Computed values

Within r²SCAN, tetragonal Fe<sub>2</sub>AlSi (P4/mmm) is found to have a magnetisation of 0.11 T and a spin polarisation at Fermi level of -63 %.